First-principles data

With GFN1-xTB (tight binding), we obtain for In4AlP4Sb (Imm2) a cell volume of 528.8 Å³ and a number of formula units Z of 2.

Calculations on TaNbCN (No. 160) with optB88-vdW yield a cell volume (hexagonal axes, Z = 3) of 133.0 Å³ and a volume per atom of 11.08 Å³.

With DFT (LDA), we obtain for MgAl3 (No. 69) a cell volume of 273.6 Å³, a number of atoms in the cell of 16 and a volume per atom of 17.10 Å³.

Calculations on CsAgCdS2 (No. 66) with r2SCAN+rVV10 yield a cell volume (20 atoms) of 554.8 Å³ and a volume per atom of 27.74 Å³.

With DFT-r2SCAN, we obtain for ZrTiCu2 (P3m1) a cell volume of 187.6 Å³ and a number of formula units Z of 3.

Calculations on Cd3Mg2ZnSe5Te (No. 8) with DFT-PBEsol yield a cell volume of 660.8 Å³ and a number of formula units Z of 2.

Calculations on SiC (No. 136) with N12 yield a cell volume (8 atoms) of 83.62 Å³.

With PET-OMat-S (machine-learned potential), we obtain for Ge3Sn2S2Te3 (No. 160) a cell volume (hexagonal axes, 30 atoms) of 815.9 Å³.

With DFT-r2SCAN, we obtain for LaPd2Pt (No. 123) a cell volume (Z = 1) of 74.48 Å³.

With DFT-r2SCAN, we obtain for PaGeSb (No. 129) a cell volume (6 atoms) of 146.3 Å³.

Calculations on ZnHgSeTe (No. 160) with Stillinger-Weber (force field) yield a cell volume (hexagonal axes) of 332.3 Å³ and a number of formula units Z of 3.

Calculations on La12GeSi6 (No. 204) with DFT-r2SCAN yield a cell volume (Z = 2) of 1140 Å³.

With r2SCAN+rVV10, we obtain for GeHfBr6 (No. 12) a cell volume (16 atoms) of 485.8 Å³ and a volume per atom of 30.36 Å³.

Calculations on LaF3 (No. 225) with DFT-PBE yield a cell volume (16 atoms) of 202.1 Å³.

Calculations on Ba2ZnSi2O7 (No. 15) with DFT-r2SCAN yield a cell volume (Z = 4) of 714.7 Å³.

Calculations on ZnIn2S2Se2 (No. 5) with DFT-r2SCAN yield a cell volume (14 atoms) of 362.0 Å³.